Simulation summary

Within GGA-PBEsol, CSi3 in C2/m, no. 12 (biaxial ε∥ = +1.5%, (001) plane) is found to have a distance from Si to its farthest first-shell neighbor of 2.501 Å.
rhombohedral Br3CsGe was studied in r²SCAN+rVV10, where its Ge–Br nearest-neighbor distance equals 2.55 Å and its Cs–Br nearest-neighbor distance equals 3.92 Å.
Within r²SCAN, AuPd2Y3 in P2_1/m, no. 11 is found to have an elastic constant C11 of 129 GPa, an elastic constant C12 of 83.1 GPa, an elastic constant C13 of 68.2 GPa, an elastic constant C22 of 128 GPa, an elastic constant C23 of 73.6 GPa and an elastic constant C33 of 110 GPa.
O vacancy in Zn4B6O13 in I-43m (site 24g at 0.14 0.14 0.42) was studied in DD-RSH-CAM (remark: further charges may be stable), where its charge-state transition level (+2/0) referenced to the VBM equals 5.41 eV and its charge-state transition level (+2/0) under the CBM equals 2.17 eV.